At the r²SCAN level, SrAlGeH (P3m1) shows a shear modulus of 43.6 GPa, a Young's modulus of 103 GPa, a Poisson ratio of 0.18, a density of 4.02 g/cm³, a hydrostatic bulk modulus of 50.2 GPa and a universal anisotropy index of 0.84. According to r2SCAN+rVV10, the 1L-WSSe (S side down)/Nb2CS2 interface has a unrelaxed work of separation of 0.360 J/m², a spacing of 3.136 Å, a work function of the contact of 5.783 eV and a change of vacuum level on adding the sheet of -0.966 eV. At the HSE06 level, the point defect N_O in rutile SnO2 shows a net spin moment (charge 0) of 1 μB and a net spin moment (charge -1) of 0 μB. At the HSE06 level, B6O (R-3m) shows a calculated band gap of 2.81 eV. At the SevenNet-l3i5 (machine-learned potential) level, Bi2CrInO6 (R3) shows a volume of 13.7 Å³ per atom. At the r2SCAN+rVV10 with HSE06 band edges level, the point defect B_P in zinc-blende InP (F-43m) (at the defect's most favorable μ limit) (remark: further charges may be stable) shows a formation energy with Fermi level in mid gap of 2.92 eV. At the r2SCAN shifted to the HSE06 gap level, Cs4CdZnPb2 (C2/m) shows a refractive index at long wavelengths of 3.35, an electronic permittivity of 11.2, a refractive index at 589 nm of 3.29, a birefringence at long wavelengths of 0.753, a birefringence at 589 nm of 1.418 and an onset of direct absorption at 1 per μm of 0.94 eV. At the r2SCAN+rVV10 level, ZrTe (P4/nmm) shows a field gradient Vzz (Zr) of 3.22 ×10²¹ V/m², a field gradient's asymmetry (Zr) of 0.00, a quadrupole coupling size (Zr) of 13.7 MHz, a highest NQR line (Zr) of 4.11 MHz, a field gradient Vzz (Te) of 9.79 ×10²¹ V/m² and a field gradient's asymmetry (Te) of 0.00.